Calculated properties

- KO3 (potassium oxide) (space group Cmcm): r2SCAN (remark: the magnetic order is undecided) total magnetic moment 0.00 μB/formula unit